Computed values

Calculations on a vacant O site paired with substitutional As on the Si site in alpha-quartz O2Si with HSE06 (remark: the host may rearrange around As_Si–v_O(+1)) yield a binding energy (positive if they attract) (As_Si(+1) + v_O(0) → As_Si–v_O(+1)) of 2.75 eV. With PBE0, we obtain for the O self-interstitial paired with substitutional F on the O site in alpha-Al2O3 (#167) (remark: the host may rearrange around F_O–O_i(+2)) a binding energy (positive if they attract) (F_O(+1) + O_i(+1) → F_O–O_i(+2)) of 0.09 eV. Calculations on substitutional S on the O site paired with substitutional Nb on the Hf site in monoclinic HfO2 with PBE0 (remark: Nb_Hf–S_O(+7) may not be converged; the host may rearrange around S_O(+6); S_O(+6) may not be converged; a level of Nb_Hf–S_O may be missing) yield a binding energy (positive if they attract) (Nb_Hf(+1) + S_O(+6) → Nb_Hf–S_O(+7)) of -1.40 eV. With r2SCAN, we obtain for B on Be's site next to F on O's site in wurtzite BeO (P63mc) (remark: B_Be–F_O can rearrange into a lower defect) a binding energy (positive if they attract) (B_Be(+1) + F_O(+1) → B_Be–F_O(+2)) of -0.96 eV, a binding energy (positive if they attract) (B_Be(0) + F_O(+1) → B_Be–F_O(+1)) of 1.22 eV, a binding energy (positive if they attract) (B_Be(-1) + F_O(+1) → B_Be–F_O(0)) of 1.79 eV, a binding energy (positive if they attract) (B_Be(-1) + F_O(0) → B_Be–F_O(-1)) of 2.45 eV and a binding energy (positive if they attract) (B_Be(-1) + F_O(-1) → B_Be–F_O(-2)) of 2.16 eV. With HSE06, we obtain for C on O's site next to F on O's site in β-Ga2O3 (C2/m) (remark: C_O–F_O(+5) may not be converged) a binding energy (positive if they attract) (C_O(+4) + F_O(+1) → C_O–F_O(+5)) of -1.19 eV. Calculations on a vacant In site paired with substitutional N on the O site in GaInO4Zn (#10) (an ordered alloy) with HSE06 (remark: N_O–v_In(+2) may not be converged; the host may rearrange around N_O(+2); the host may rearrange around v_In(0)) yield a binding energy (positive if they attract) (N_O(+2) + v_In(0) → N_O–v_In(+2)) of 5.99 eV. Calculations on substitutional N on the O site paired with substitutional N on the O site in zircon (O4SiZr) with PBE0 (remark: N_O–N_O(+4) may not be converged; the host may rearrange around N_O–N_O(+4)) yield a binding energy (positive if they attract) (N_O(+2) + N_O(+2) → N_O–N_O(+4)) of 3.20 eV. Calculations on Ge on Al's site next to S on N's site in wurtzite AlN (P63mc) with HSE06 yield a binding energy (positive if they attract) (Fermi level at the valence band's top) of -0.66 eV, a binding energy (positive if they attract) (Fermi level at mid-gap) of -0.66 eV, a binding energy (positive if they attract) (Fermi level at the conduction band's bottom) of 1.19 eV and a binding energy (positive if they attract) (between neutral defects) of 2.10 eV. With HSE06, we obtain for substitutional P on the Si site paired with substitutional O on the N site in β-N4Si3 a binding energy (positive if they attract) (O_N(+1) + P_Si(+1) → O_N–P_Si(+2)) of -1.29 eV. With r2SCAN, we obtain for interstitial F paired with substitutional P on the Si site in zinc blende Si0.5Ge0.5 (#216) (an ordered alloy) (remark: P_Si(+1) can rearrange into a lower defect; F_i can rearrange into a lower defect) a binding energy (positive if they attract) (P_Si(+1) + F_i(-1) → P_Si–F_i(0)) of 0.33 eV. With r2SCAN, we obtain for substitutional N on the O site paired with substitutional Hf on the Ge site in alpha-quartz GeO2 (remark: the host may rearrange around Hf_Ge–N_O(+2); the host may rearrange around N_O(+2)) a binding energy (positive if they attract) (Hf_Ge(0) + N_O(+2) → Hf_Ge–N_O(+2)) of 0.78 eV. With HSE06, we obtain for a copper divacancy in cuprite (Cu2O) a binding energy (positive if they attract) (Fermi level at the conduction band's bottom) of -0.40 eV. With r2SCAN, we obtain for the O self-interstitial paired with substitutional Y on the La site in hexagonal La2O3 (#164) a binding energy (positive if they attract) (Y_La(0) + O_i(0) → Y_La–O_i(0)) of 0.25 eV and a binding energy (positive if they attract) (Y_La(0) + O_i(-2) → Y_La–O_i(-2)) of 0.17 eV. With HSE06, we obtain for the O self-interstitial paired with interstitial H in ordered Hf0.5Zr0.5O2 (#7) (an ordered alloy) a binding energy (positive if they attract) (Fermi level at mid-gap) of 0.76 eV and a binding energy (positive if they attract) (between neutral defects) of 2.75 eV. With r2SCAN, we obtain for substitutional O on the P site paired with substitutional Be on the In site in InP a binding energy (positive if they attract) (Be_In(-1) + O_P(+1) → Be_In–O_P(0)) of 0.63 eV. With HSE06, we obtain for N on P's site next to N on P's site in zinc-blende GaP (F-43m) a binding energy (positive if they attract) (Fermi level at the valence band's top) of -0.17 eV, a binding energy (positive if they attract) (Fermi level at mid-gap) of -0.17 eV, a binding energy (positive if they attract) (Fermi level at the conduction band's bottom) of -0.05 eV and a binding energy (positive if they attract) (between neutral defects) of -0.17 eV.